Simulation summary

## alpha-Pd₃Nb, +3.6% shear strain between [001] and [110]
PBEsol results
average distance from each atom to its closest neighbor: 2.739 angstrom
minimum distance from Pd to its nearest neighbors: 2.736 angstrom
first-shell Pd bond distance (max.): 2.816 angstrom

## SiC in #65, +2.25% shear strain between [010] and [100]
r²SCAN+D3(BJ) results
average distance from each atom to its closest neighbor: 1.620 angstrom
minimum distance from C to its nearest neighbors: 1.370 angstrom
first-shell C bond distance (max.): 1.370 angstrom

## Ni₂AsBi in #187, (112̄0) face, 7.6 Å film
PBEsol results
average distance from each atom to its closest neighbor: 2.415 angstrom
geometric slab thickness excluding atomic radii: 6.220 angstrom
minimum interatomic distance: 2.324 angstrom

## rock-salt SrSe, +1.5% uniaxial strain along [001], other dimensions held
PBEsol results
average distance from each atom to its closest neighbor: 3.098 angstrom
minimum distance from Se to its nearest neighbors: 3.098 angstrom
first-shell Se bond distance (max.): 3.144 angstrom

## Sc₂Ge₂Se₅ in #164, nanosheet, 1 layer
rev-vdW-DF2 results
average distance from each atom to its closest neighbor: 2.717 angstrom
vertical height h between the lowest and highest atoms: 12.81 angstrom
a: 3.913 angstrom

## lutetium hydride (LuH₂) in #225, on the lattice of LaH2
PBEsol results
average distance from each atom to its closest neighbor: 2.423 angstrom
average Lu-site bond length (8 nearest neighbors): 2.423 angstrom

## Zn₂PbS₂Se in #119, on the lattice of CdZn2S2Se
PBEsol results
average distance from each atom to its closest neighbor: 2.353 angstrom
average Pb-site bond length (4 nearest neighbors): 2.705 angstrom

## Ga₂InP₂Sb in #156, (112̄0) face, 6.1 Å film
PBEsol results
average distance from each atom to its closest neighbor: 2.447 angstrom
geometric slab thickness excluding atomic radii: 5.242 angstrom
minimum interatomic distance: 2.332 angstrom

## calcium germanide (CaGe) in #63, on the lattice of CaSi
PBEsol results
average distance from each atom to its closest neighbor: 2.782 angstrom
average Ge-site bond length (2 nearest neighbors): 2.533 angstrom

## HfZrSe2Te2 in P2/m, sheet, 2 layers
PBE+D3(BJ) results
average distance from each atom to its closest neighbor: 2.741 angstrom
vertical height h between the lowest and highest atoms: 10.18 angstrom
average layer-to-layer distance: 6.435 angstrom

## CdP₂O₆ in #162, on the lattice of CdAs2O6
PBEsol results
average distance from each atom to its closest neighbor: 1.857 angstrom
average P-site bond length (6 nearest neighbors): 1.788 angstrom

## wurtzite ZnO in #186, -2.4% biaxial strain in the (0001) plane, other dimensions held
PBEsol results
average distance from each atom to its closest neighbor: 1.939 angstrom
minimum distance from O to its nearest neighbors: 1.939 angstrom
first-shell O bond distance (max.): 1.941 angstrom

## ordered Ga₀.₅Al₀.₅As in #122, on the lattice of GaAlP2
PBEsol results
average distance from each atom to its closest neighbor: 2.361 angstrom
average As-site bond length (4 nearest neighbors): 2.362 angstrom

## Ca₂PI in #166, (112̄0) face, 8.6 Å film
r2SCAN results
average distance from each atom to its closest neighbor: 2.878 angstrom
geometric slab thickness excluding atomic radii: 6.523 angstrom
minimum interatomic distance: 2.735 angstrom

## ordered Cd₀.₈Zn₀.₂Te in #44, (100) face, 6.9 Å film
PBE results
average distance from each atom to its closest neighbor: 2.751 angstrom
geometric slab thickness excluding atomic radii: 5.063 angstrom
minimum interatomic distance: 2.613 angstrom

## body-centered tetragonal In, -2.4% uniaxial strain along [100]
PBEsol results
remark: doubtful: the k-mesh, or the interpolation on it, may be too coarse
average distance from each atom to its closest neighbor: 3.283 angstrom
mean ε_trans: 0.979 %

## strontium palladium germanide (SrPd₂Ge₂) in #139, on the lattice of CaPd2Ge2
r2SCAN results
average distance from each atom to its closest neighbor: 2.652 angstrom
average Sr-site bond length (16 nearest neighbors): 3.312 angstrom

## tin tungsten oxide (SnWO₅) in #31, -3% biaxial strain in the (001) plane, other dimensions held
PBE results
average distance from each atom to its closest neighbor: 1.874 angstrom
minimum distance from O to its nearest neighbors: 1.775 angstrom
first-shell O bond distance (max.): 2.091 angstrom

## ordered HgSe₀.₅Te₀.₅ in #160, on the lattice of Cd2SeTe
PBEsol results
average distance from each atom to its closest neighbor: 2.683 angstrom
average Hg-site bond length (4 nearest neighbors): 2.727 angstrom

## zinc-blende CdS in #216, +4.5% biaxial strain in the (001) plane, other dimensions held
PBEsol results
average distance from each atom to its closest neighbor: 2.602 angstrom
minimum distance from Cd to its nearest neighbors: 2.602 angstrom
first-shell Cd bond distance (max.): 2.602 angstrom

## ordered Mg₀.₅Zn₀.₅O in #187, +2% uniaxial strain along [1-100], other dimensions held
PBEsol results
average distance from each atom to its closest neighbor: 2.024 angstrom
minimum distance from Zn to its nearest neighbors: 2.024 angstrom
first-shell Zn bond distance (max.): 2.141 angstrom

## Pb₂CdS₂Se in #139, on the lattice of MgPb2S2Se
r2SCAN results
average distance from each atom to its closest neighbor: 2.795 angstrom
average Cd-site bond length (6 nearest neighbors): 2.844 angstrom

## WTaSi in Ima2, on the lattice of HfTaSi
PBEsol results
average distance from each atom to its closest neighbor: 2.633 angstrom
average W-site bond length (15 nearest neighbors): 3.069 angstrom

## intermetallic ScCu in #221, on the lattice of ScAu
PBEsol results
average distance from each atom to its closest neighbor: 2.908 angstrom
average Cu-site bond length (8 nearest neighbors): 2.908 angstrom